Computed values

TiAlMo12 (P2/m) by PBEsol => cell volume V 213.4 Å³, number of formula units Z 1
Fr2Ga2As2Se (C2/m) by r2SCAN+rVV10 => cell volume V 442.5 Å³, number of formula units Z 2
ErNiGe (Pnma) by PBE => cell volume V 208.2 Å³, number of formula units Z 4, volume per atom 17.35 Å³
HfNbSnS6 (R3) by vdW-DF2 => cell volume V (hexagonal axes) 677.5 Å³, number of formula units Z 3, volume per atom 25.09 Å³